interface of Hg0.0625Cd0.8125Mg0.125S0.125Se0.875 with Cd0.6875Mg0.3125Se0.9375Te0.0625 (substrate: ZnTe(001)) | HSE06 + SOC | conduction band discontinuity ΔEc (positive if higher in the second layer) 0.303 eV | valence band discontinuity ΔEv (positive if higher in the first layer) 0.014 eV | calculated band gap of the first layer 1.518 eV | calculated band gap of the second layer 1.835 eV